With r2SCAN+rVV10, we obtain for digallium pentatelluride (space group Cc, No. 9) an energy above hull of 8 meV/atom, a cohesive energy of 2.93 eV/atom, a density of 5.70 g/cm³ and a formation energy with spin-orbit coupling of -0.274 eV/atom. Experiment gives Ga2Te5 (tetragonal, I4/m) a density of 5.85 g/cm³.

Calculations on C6H20N2O8P2 (space group P21/c, No. 14) with r2SCAN+rVV10 yield an energy above hull of 39 meV/atom, a cohesive energy of 4.33 eV/atom and a density of 1.71 g/cm³.